At the r2SCAN+rVV10 with HSE06 band edges level, F replacing Te (FTe) in Cu2BeSiTe4 [I-42m, No. 121] shows a (-/+) transition level above the valence band of 0.20 eV and a (-/+) transition level below the conduction band of 0.62 eV.
At the r2SCAN with HSE06 band edges level, La on Al's site in La3BeAlS7 [P63] (in the growth that favours it most) shows a formation energy E_f of the defect with charge 0 for a Fermi level at the top of the valence band of 1.72 eV, a formation energy E_f of the defect with charge -1 for a Fermi level at the top of the valence band of 4.52 eV, a formation energy E_f of the defect with charge -2 for a Fermi level at the top of the valence band of 7.03 eV, a formation energy E_f of the defect with charge -3 for a Fermi level at the top of the valence band of 10.27 eV and a formation energy E_f of the defect with charge -4 for a Fermi level at the top of the valence band of 13.69 eV.
At the r²SCAN level, tantalum tungsten boride (Ta3WB3) [R3m, No. 160] (+1.5% uniaxial strain along [0001]) shows a mean atomic volume of 13.0 Å³/atom.
At the HSE06 level, S replacing O neighboring Li replacing Ga (SO–LiGa) in monoclinic Ga2O3 shows a metastable (-/0) acceptor level above the valence band of 2.55 eV, a metastable (-/0) acceptor level below the conduction band of 1.63 eV, a metastable (2-/-) double acceptor level above the valence band of 2.53 eV and a metastable (2-/-) double acceptor level below the conduction band of 1.66 eV.
According to r2SCAN shifted to the HSE06 gap, Ra2Cu(PO4)2 [C2/m, No. 12] has a refractive index n for 589 nm light polarised at 11° to the c axis of 1.61, a RI at 589 nm (vibration direction 27° from a) of 1.66 and a refractive index along the b axis at 589 nm of 1.69.
According to r²SCAN, the (111) surface of Cs3PuO4(OH)2·3H2O [C2/c] (ending in H (out of OH) over O (out of OH), H (out of OH), CsH, H, O (out of OH) and H) has a surface energy γ of 0.28 J m⁻².
At the r2SCAN with HSE06 band edges level, a vacancy on the O sublattice (VO) in strontium calcium oxide (SrCaO2) [I4_1/amd, No. 141] (remark: further charges may be stable) shows a zero-phonon transition energy for electron capture by the q = +2 defect of 2.69 eV, a Franck–Condon shift for electron capture at charge +2 of 0.83 eV, an average phonon energy for electron capture in charge state +2 of 48 meV, a lower bound on the HR factor for electron capture at charge +2 of 17.3, a classical barrier height E_b for radiationless electron capture at defect charge +2 of 1.03 eV and a luminescence peak if a centre of charge +2 captures an electron radiatively of 1.86 eV.
At the r2SCAN+rVV10 shifted to the HSE06 gap level, barium gallium aluminum telluride (Ba2GaAlTe5) [Cmc2_1, No. 36] shows a computed absorption edge offset above E_g of 0.36 eV, a photon energy at which the direct absorption coefficient reaches 10 μm⁻¹ of 2.40 eV, an α at 589 nm (direct transitions only) of 4.9 per μm and a η_max of an ideal 0.5 μm thick solar cell (direct transitions only) of 24.5 %.